First-principles data

Within r2SCAN+rVV10 shifted to the HSE06 gap, Cl3 Ga1 Hg1 (space group P21, no. 4) is found to have a direct absorption onset at α = 1 μm⁻¹ of 3.73 eV, a calculated blueshift of the absorption onset from the bandgap of 0.02 eV, a direct absorption onset at α = 10 μm⁻¹ of 4.09 eV, a coefficient of direct absorption for 589 nm light of 0.00 per μm and an ideal solar conversion efficiency of a 0.5 micron thick PV cell without phonon-assisted absorption of 0.4 %. Within r2SCAN+rVV10 shifted to the HSE06 gap, Ba1 Br1 N1 Sr1 (space group R3m, no. 160) is found to have a direct absorption onset at α = 1 μm⁻¹ of 2.82 eV, a calculated blueshift of the absorption onset from the bandgap of 0.11 eV, a direct absorption onset at α = 10 μm⁻¹ of 3.42 eV, a coefficient of direct absorption for 589 nm light of 0.00 per μm and an ideal solar conversion efficiency of a 0.5 micron thick PV cell without phonon-assisted absorption of 6.4 %. Br2 Ca3 O4 Si1 (space group P-1, no. 2) was studied in r2SCAN shifted to the HSE06 gap, where its direct absorption onset at α = 1 μm⁻¹ equals 6.00 eV, its calculated blueshift of the absorption onset from the bandgap equals 0.24 eV, its direct absorption onset at α = 10 μm⁻¹ equals 6.68 eV, its coefficient of direct absorption for 589 nm light equals 0.00 per μm and its ideal solar conversion efficiency of a 0.5 micron thick PV cell without phonon-assisted absorption equals 0.0 %. Cl5 K1 Li1 Np1 (space group C2/c, no. 15) was studied in r2SCAN+rVV10 shifted to the HSE06 gap, where its direct absorption onset at α = 1 μm⁻¹ equals 3.89 eV, its calculated blueshift of the absorption onset from the bandgap equals 0.24 eV, its direct absorption onset at α = 10 μm⁻¹ equals 5.23 eV, its coefficient of direct absorption for 589 nm light equals 0.00 per μm and its ideal solar conversion efficiency of a 0.5 micron thick PV cell without phonon-assisted absorption equals 0.2 %. F8 K1 Tl2 (space group C2/m, no. 12) was studied in r2SCAN shifted to the HSE06 gap, where its direct absorption onset at α = 1 μm⁻¹ equals 3.40 eV, its calculated blueshift of the absorption onset from the bandgap equals 0.19 eV, its direct absorption onset at α = 10 μm⁻¹ equals 3.80 eV, its coefficient of direct absorption for 589 nm light equals 0.00 per μm and its ideal solar conversion efficiency of a 0.5 micron thick PV cell without phonon-assisted absorption equals 1.7 %. Within r2SCAN shifted to the HSE06 gap, K5IO6 (space group C2/m) is found to have a direct absorption onset at α = 1 μm⁻¹ of 4.41 eV, a calculated blueshift of the absorption onset from the bandgap of 0.86 eV, a direct absorption onset at α = 10 μm⁻¹ of 5.11 eV, a coefficient of direct absorption for 589 nm light of 0.00 per μm and an ideal solar conversion efficiency of a 0.5 micron thick PV cell without phonon-assisted absorption of 0.0 %. F3 Nb1 O1 (space group P42/mnm, no. 136) was studied in r2SCAN+rVV10 shifted to the HSE06 gap, where its direct absorption onset at α = 1 μm⁻¹ equals 5.12 eV, its calculated blueshift of the absorption onset from the bandgap equals 0.23 eV, its direct absorption onset at α = 10 μm⁻¹ equals 5.15 eV, its coefficient of direct absorption for 589 nm light equals 0.00 per μm and its ideal solar conversion efficiency of a 0.5 micron thick PV cell without phonon-assisted absorption equals 0.0 %. Within r2SCAN shifted to the HSE06 gap with spin–orbit coupling, Ag1 Bi1 O8 S2 (space group R-3, no. 148) is found to have a direct absorption onset at α = 1 μm⁻¹ of 4.66 eV, a calculated blueshift of the absorption onset from the bandgap of 0.36 eV, a direct absorption onset at α = 10 μm⁻¹ of 4.68 eV, a coefficient of direct absorption for 589 nm light of 0.00 per μm and an ideal solar conversion efficiency of a 0.5 micron thick PV cell without phonon-assisted absorption of 0.0 %. CaAg2SiF8 (space group P2/m) was studied in r2SCAN shifted to the HSE06 gap, where its direct absorption onset at α = 1 μm⁻¹ equals 4.99 eV, its calculated blueshift of the absorption onset from the bandgap equals 0.92 eV, its direct absorption onset at α = 10 μm⁻¹ equals 7.51 eV, its coefficient of direct absorption for 589 nm light equals 0.00 per μm and its ideal solar conversion efficiency of a 0.5 micron thick PV cell without phonon-assisted absorption equals 0.0 %. Within r2SCAN+rVV10 shifted to the HSE06 gap, AlC4N2H4Br3 (space group C2/c, no. 15) is found to have a direct absorption onset at α = 1 μm⁻¹ of 3.63 eV, a calculated blueshift of the absorption onset from the bandgap of 0.02 eV, a direct absorption onset at α = 10 μm⁻¹ of 3.81 eV, a coefficient of direct absorption for 589 nm light of 0.00 per μm and an ideal solar conversion efficiency of a 0.5 micron thick PV cell without phonon-assisted absorption of 0.8 %. Within r2SCAN+rVV10 shifted to the HSE06 gap, Al2 Ra1 S4 (space group Cccm, no. 66) is found to have a direct absorption onset at α = 1 μm⁻¹ of 5.01 eV, a calculated blueshift of the absorption onset from the bandgap of 0.13 eV, a direct absorption onset at α = 10 μm⁻¹ of 5.91 eV, a coefficient of direct absorption for 589 nm light of 0.00 per μm and an ideal solar conversion efficiency of a 0.5 micron thick PV cell without phonon-assisted absorption of 0.0 %. Within r2SCAN+U+rVV10 shifted to the HSE06 gap, Cl7 Tl3 V2 (space group Cmmm, no. 65) is found to have a direct absorption onset at α = 1 μm⁻¹ of 3.27 eV, a calculated blueshift of the absorption onset from the bandgap of 0.33 eV, a direct absorption onset at α = 10 μm⁻¹ of 5.11 eV, a coefficient of direct absorption for 589 nm light of 0.00 per μm and an ideal solar conversion efficiency of a 0.5 micron thick PV cell without phonon-assisted absorption of 2.6 %. C12H6N4O2S2 (space group P21/c, no. 14) was studied in r2SCAN+rVV10 shifted to the HSE06 gap, where its direct absorption onset at α = 1 μm⁻¹ equals 2.76 eV, its calculated blueshift of the absorption onset from the bandgap equals 0.00 eV, its direct absorption onset at α = 10 μm⁻¹ equals 2.77 eV, its coefficient of direct absorption for 589 nm light equals 0.00 per μm and its ideal solar conversion efficiency of a 0.5 micron thick PV cell without phonon-assisted absorption equals 7.7 %. Cl3 H6 N3 O1 Ru1 (space group P21/c, no. 14) was studied in r2SCAN+rVV10 shifted to the HSE06 gap, where its direct absorption onset at α = 1 μm⁻¹ equals 3.66 eV, its calculated blueshift of the absorption onset from the bandgap equals 0.21 eV, its direct absorption onset at α = 10 μm⁻¹ equals 4.37 eV, its coefficient of direct absorption for 589 nm light equals 0.00 per μm and its ideal solar conversion efficiency of a 0.5 micron thick PV cell without phonon-assisted absorption equals 0.7 %. UC10O2N2H10Cl4 (space group P-1, no. 2) was studied in r2SCAN+rVV10 shifted to the HSE06 gap, where its direct absorption onset at α = 1 μm⁻¹ equals 3.55 eV, its calculated blueshift of the absorption onset from the bandgap equals 0.05 eV, its direct absorption onset at α = 10 μm⁻¹ equals 4.04 eV, its coefficient of direct absorption for 589 nm light equals 0.00 per μm and its ideal solar conversion efficiency of a 0.5 micron thick PV cell without phonon-assisted absorption equals 1.0 %. Within r2SCAN shifted to the HSE06 gap, BaBeSiO4 (space group Cm) is found to have a direct absorption onset at α = 1 μm⁻¹ of 7.30 eV, a calculated blueshift of the absorption onset from the bandgap of 0.97 eV, a direct absorption onset at α = 10 μm⁻¹ of 7.73 eV, a coefficient of direct absorption for 589 nm light of 0.00 per μm and an ideal solar conversion efficiency of a 0.5 micron thick PV cell without phonon-assisted absorption of 0.0 %.